When AgAs$_{2}$Se$_{6}$V (P1) is calculated with r²SCAN+rVV10, the sliding barrier ΔE$_{slide}$ is 1.65 meV Å⁻².